crystal, system, method, remark, result
amorphous SiO2, "Mo on Si's site, mean over sites", HSE, this method failed its lab check; a learned potential made the glass; HSE06 spreads holes too much in silica, U_eff = E(q+1) + E(q−1) − 2E(q) at q = +1 1.94 eV; U_eff = E(q+1) + E(q−1) − 2E(q) at q = 0 2.50 eV
amorphous HfO2, "Cr on Hf's site, mean over sites", HSE, this method failed its lab check; a learned potential made the glass, U_eff = E(q+1) + E(q−1) − 2E(q) at q = 0 0.60 eV; U_eff = E(q+1) + E(q−1) − 2E(q) at q = -1 1.85 eV
amorphous Si4O5N2, "interstitial O, mean over sites", HSE, this method failed its lab check in oxides; a learned potential made the glass; HSE06 spreads holes too much in silica, U_eff = E(q+1) + E(q−1) − 2E(q) at q = -1 -0.71 eV
amorphous TiO (atomic ratio Ti:O = 33.3:66.7), "Ir-on-Ti substitution, average over sites", HSE, this method failed its lab check; a learned potential made the glass, U_eff = E(q+1) + E(q−1) − 2E(q) at q = 0 0.36 eV; U_eff = E(q+1) + E(q−1) − 2E(q) at q = -1 1.16 eV; U_eff = E(q+1) + E(q−1) − 2E(q) at q = -2 -0.01 eV